Calculations on Rb4Ce3NpS8 [R-3m] with r2SCAN+rVV10 yield an energy above hull of 0.0 meV/atom, a cohesive energy of 4.95 eV/atom and a density of 4.44 g/cm³.
Calculations on K2TlCrCl8 [P2/m] with r2SCAN+U+rVV10 yield an energy above hull of 78 meV/atom, a density of 3.10 g/cm³ and a formation energy with spin-orbit coupling of -1.452 eV/atom.
Calculations on Cs3Ca2Br4Cl3 [Immm, orthorhombic] with r2SCAN+rVV10 yield an energy above hull of 8 meV/atom, a cohesive energy of 3.79 eV/atom and a density of 3.48 g/cm³.
Calculations on Na3BaAs2 [Immm, orthorhombic] with r2SCAN+rVV10 yield an energy above hull of 31 meV/atom, a cohesive energy of 2.74 eV/atom and a density of 3.66 g/cm³.
Calculations on C3H12F3N [Pnma, orthorhombic] with r2SCAN+rVV10 yield an energy above hull of 80 meV/atom, a cohesive energy of 3.79 eV/atom and a density of 1.33 g/cm³.
Calculations on K2Mn3Br8 [C2/m] with r2SCAN+U+rVV10 yield an energy above hull of 33 meV/atom and a density of 3.61 g/cm³.
Calculations on KGa2VO6 [C2/c] with r2SCAN yield an energy above hull of 59 meV/atom, a cohesive energy of 5.08 eV/atom and a density of 3.74 g/cm³.
With r2SCAN+rVV10, we obtain for CsHg2InCl4 [P1, triclinic] an energy above hull of 134 meV/atom, a cohesive energy of 2.51 eV/atom, a density of 5.13 g/cm³ and a formation energy with spin-orbit coupling of -1.221 eV/atom.
With r2SCAN+rVV10, we obtain for K3La3PaS8 [R-3m, rhombohedral] an energy above hull of 36 meV/atom, a cohesive energy of 5.26 eV/atom, a density of 3.74 g/cm³ and a formation energy with spin-orbit coupling of -2.131 eV/atom.
Calculations on CsMgPdCl6 [C2] with r2SCAN+rVV10 yield an energy above hull of 77 meV/atom, a cohesive energy of 3.21 eV/atom and a density of 2.93 g/cm³.
With r2SCAN, we obtain for Sr2YCu2AlO7 [Ima2] an energy above hull of 7 meV/atom, a cohesive energy of 5.59 eV/atom and a density of 5.32 g/cm³.
With r2SCAN+rVV10, we obtain for Sb3SeBr7 [P3m1] an energy above hull of 32 meV/atom, a cohesive energy of 2.54 eV/atom, a density of 4.70 g/cm³ and a formation energy with spin-orbit coupling of -0.575 eV/atom.